Computed values

compound; symmetry; system; theory; remark; result
hexagonal FrScTe2; P63/mmc, No. 194; -; DFT (PBEsol); doubtful; total (electronic + ionic) dielectric constant 16.7
Pm2TbYN4; P2/m; -; HSE06 hybrid DFT; 4f levels left out; computed smallest direct band-gap energy E_g,dir 0.73 eV
cubic Y6Ni16Si7; Fm-3m, No. 225; -; r2SCAN meta-GGA; -; V/N 13.8 Å3/atom
Ta4CSe5; C2/m; -; r2SCAN meta-GGA; -; formation energy per atom -0.87 eV/atom
tetragonal Sc2CrRh9; P4/mmm, No. 123; -; r2SCAN meta-GGA; -; V/N 14.4 Å3/atom
orthorhombic Ti6RhPd5; Immm, No. 71; -; r2SCAN meta-GGA; -; "elastic modulus c44 79.8 GPa; elastic modulus c55 106 GPa; elastic modulus c66 79.3 GPa"
α-TiNI; Pmmn; Te on I's site; r²SCAN+rVV10 with HSE06 band edges; further charges may be stable; "number of unpaired electrons in the +3 charge state 0.00; number of unpaired electrons in the +2 charge state 1; number of unpaired electrons in the +1 charge state 0.00; number of unpaired electrons in the -1 charge state 0.00"
Ba2IrAl; R3m; -; DFT (PBEsol); -; V/N 35.3 Å3/atom